With r2SCAN+rVV10, we obtain for anti-CdI2-type Ta2C(01−12) covered by Bi(0001) a work of separation of 2.05 J/m², a work of adhesion (at most twice the metal's surface energy) of 0.62 J/m², a contact angle of 0 degrees and a spacing of 1.58 Å.

Calculations on ZrTi2InB (P4/mmm) with r2SCAN yield a field gradient Vzz (B) of 0.16 ×10²¹ V/m², a field gradient's asymmetry (B) of 0.30, a quadrupole coupling size (B) of 0.156 MHz and a highest NQR line (B) of 0.079 MHz.